Formula; Space group; Functional; Electron density of states mass [m_e]; Effective density of conduction states at 300 K [per cm³]; Distance to the next conduction band [eV]; Hole mass [m_e]; Hole density of states mass [m_e]; Effective density of valence states at 300 K [per cm³]
Bi4MgO8; P1, no. 1; r²SCAN; 2.0; 6.9e+19; 1.55; 1.1; 2.8; 1.2e+20